Calculations on TaWMo2 in Fm-3m with r²SCAN yield a lowest optical phonon at the zone centre (negative if imaginary) of 165.8 cm⁻¹, an electron-phonon coupling constant λ of 0.241 and an electrons' mean free path at 300 K of 18.58 nm.
With PBEsol, we obtain for BiSc$_{3}$N$_{4}$ in C2/m, No. 12 a lowest optical phonon at the zone centre (negative if imaginary) of 99.48 cm⁻¹.
Calculations on B2 MgAu (uniaxial [001] strain of -1.6%) with PET-OMat-S (machine-learned potential) yield a lowest optical phonon at the zone centre (negative if imaginary) of 188.4 cm⁻¹.
Calculations on ordered Ta$_{0.5}$Nb$_{0.5}$Mo in P2/m, No. 10 with MACE-MPA-0 (machine-learned potential) yield a lowest optical phonon at the zone centre (negative if imaginary) of 138.5 cm⁻¹.
With PBEsol, we obtain for tetragonal YC$_{2}$ in I4/mmm, No. 139 (ε = -3% along [001], all other strain components zero) a lowest optical phonon at the zone centre (negative if imaginary) of 330.1 cm⁻¹.
With PBEsol, we obtain for NiRhAl$_{2}$ in P4/mmm, No. 123 a lowest optical phonon at the zone centre (negative if imaginary) of 119.9 cm⁻¹.
Calculations on TiNbCu$_{2}$ in P$\bar{6}$m2, No. 187 with PBEsol yield a lowest optical phonon at the zone centre (negative if imaginary) of 75.08 cm⁻¹.
With PET-OMat-S (machine-learned potential), we obtain for hcp Ag (under 3 GPa pressure) a lowest optical phonon at the zone centre (negative if imaginary) of 70.52 cm⁻¹.